Crystal  Symmetry  Theory  Unit cell volume [Å³]  Number of formula units Z
Cs2VF7  P4/nmm  r2SCAN+U  421.2  2